Computed values

C18H10Cd2N4O12 (C2/m) by r²SCAN+rVV10 → exfoliation energy without layer relaxation 37.3 meV Å⁻², bulk interlayer spacing 5.45 Å, nearest atom-pair distance across the interlayer gap 1.83 Å